Computed values

| formula | symmetry | case | method | remark | result |
|---|---|---|---|---|---|
| Ag3SO4 | P-3 | - | r2SCAN+D4 | - | density 6.25 g/cm³; energy above competing phases 62 meV/atom |
| GaAl2AsSb2 | I-4m2 | - | PET-OMAD-S+D3(BJ) (machine-learned potential) | - | shear modulus (Hill average) 30.17 GPa; Young's modulus (Hill average) 77.43 GPa; elastic constant C11 107.0 GPa; elastic constant C12 26.56 GPa; elastic constant C13 46.07 GPa; elastic constant C33 84.55 GPa |
| rosiaite-type lead metaantimonate | - | at 3 GPa | PET-OMat-S (machine-learned potential) | - | mean lattice thermal conductivity at 300 K 6.030 W/(m K); lattice thermal conductivity across the c axis at 300 K 7.417 W/(m K); lattice thermal conductivity along the c axis at 300 K 3.256 W/(m K); mean lattice thermal conductivity at 300 K with a single isotope of each element 6.058 W/(m K) |
| Na2Zn3SnAs4 | Cm | - | r2SCAN meta-GGA | - | energy of formation -0.41 eV per atom |
| Cs3(OH)3·2H2O | Amm2 | - | HSE06 hybrid DFT | - | calculated least direct gap 5.83 eV |
| LiBaBi | P-62m | - | r2SCAN+rVV10 | - | density 5.85 g/cm³; energy above competing phases 53 meV/atom; cohesive energy 3.11 eV/atom |
| PtGeO2 | R-3m | - | TPSS | - | density of states within about 0.2 eV of the Fermi level 0.458 states/eV per atom; mean Fermi velocity 3.985 10⁵ m/s |
| BaSb2O6 | P-31m | - | DFT (PBEsol) | - | mean electron mass 0.42 electron masses |
| Ca2TiO4 | P21/c | - | r2SCAN meta-GGA | - | net moment 0.00 μB per atom |
| ErFeC2 | Amm2 | - | r2SCAN meta-GGA | 4f moments left out | largest atomic moment 1.63 μB; magnetisation 0.00 T; size of the spin polarisation at Fermi level 0.0 %; lead of parallel spins over the best other order -5 meV per magnetic atom |
| Zn3Al2Te6 | P1 | - | HSEsol | - | calculated least direct gap 2.25 eV; density 5.25 g/cm³; energy above competing phases 19 meV/atom |
| BaCu2Ge2 | Pnma | - | r2SCAN meta-GGA | - | energy of formation -0.29 eV per atom |